Simulation summary

Calculations on VB (space group Pnma) with r2SCAN meta-GGA yield a cell volume of 72.14 Å³, a number of formula units Z of 4 and a volume per atom of 9.017 Å³. With DFT (PBEsol), we obtain for LuScSe2 (space group P-3m1) a cell volume of 329.4 Å³, a number of atoms in the cell of 16 and a volume per atom of 20.59 Å³. With revPBE+D3(BJ), we obtain for wurtzite HgSe (space group P6_3mc) a cell volume (Z = 2) of 117.4 Å³. With r2SCAN+rVV10, we obtain for KCeVS4 (space group P2_1/m) a cell volume (Z = 2) of 352.9 Å³. With r2SCAN+rVV10, we obtain for TlDyCdCl6 (space group P-31c) a cell volume of 543.6 Å³ and a number of formula units Z of 2. With PET-OMAD-S (machine-learned potential), we obtain for In3AlGa2As6 (space group P31m) a cell volume (Z = 1) of 305.9 Å³. Calculations on zinc-blende BP (space group F-43m) with PET-OMAD-S (machine-learned potential) yield a cell volume of 92.28 Å³, a number of atoms in the cell of 8 and a volume per atom of 11.53 Å³. With N12, we obtain for Y2ZrP3 (space group I4/mmm) a cell volume (12 atoms) of 237.2 Å³ and a volume per atom of 19.76 Å³. With DFT (PBE), we obtain for ZrCoAs (space group F-43m) a cell volume of 198.8 Å³ and a number of atoms in the cell of 12. Calculations on MgMoAl2B8 (space group P6/mmm) with r2SCAN meta-GGA yield a cell volume of 104.4 Å³ and a number of atoms in the cell of 12. Calculations on ScHf3C2S2 (space group P3m1) with r2SCAN meta-GGA yield a cell volume of 119.7 Å³, a number of atoms in the cell of 8 and a volume per atom of 14.96 Å³. With SevenNet-0 (machine-learned potential), we obtain for NaBaHfBiO6 (space group F-43m) a cell volume of 590.7 Å³ and a number of formula units Z of 4. With DFT (PBEsol), we obtain for CsTlPb2F6 (space group R3) a cell volume (hexagonal axes) of 621.7 Å³, a number of formula units Z of 3 and a volume per atom of 20.72 Å³. Calculations on NbC (space group P63/mmc) with CHGNet 0.3.0 (machine-learned potential) yield a cell volume (4 atoms) of 53.93 Å³. With r2SCAN+rVV10, we obtain for Sn2SbTe2 (space group R-3m) a cell volume (hexagonal axes, 30 atoms) of 969.6 Å³. With r2SCAN meta-GGA, we obtain for Al4N5H3 (space group P3) a cell volume of 448.3 Å³, a number of atoms in the cell of 48 and a volume per atom of 9.340 Å³. With r2SCAN meta-GGA, we obtain for CoRh2 (space group Cm) a cell volume (Z = 4) of 156.5 Å³. Calculations on CaRhP (space group P-6m2) with DFT-LDA yield a cell volume (Z = 1) of 55.83 Å³. Calculations on Mg2ZnO3 (space group Ama2) with DFT (PBEsol) yield a cell volume of 348.1 Å³, a number of atoms in the cell of 24 and a volume per atom of 14.50 Å³. With HSE06 hybrid DFT, we obtain for CuAl3As2Se2 (space group P-4m2) a cell volume of 178.9 Å³ and a number of formula units Z of 1. Calculations on Ba2Cu2RhF12 (space group P-1) with r2SCAN meta-GGA yield a cell volume of 227.8 Å³ and a number of formula units Z of 1. With r2SCAN+rVV10, we obtain for V10Co (space group C2/m) a cell volume of 280.6 Å³ and a number of formula units Z of 2. With r2SCAN+rVV10, we obtain for Sc4C3 (space group Cmmm) a cell volume (14 atoms) of 208.2 Å³ and a volume per atom of 14.87 Å³. With HSE12s+SOC, we obtain for ZrIrSb (space group P-42m) a cell volume (12 atoms) of 255.1 Å³.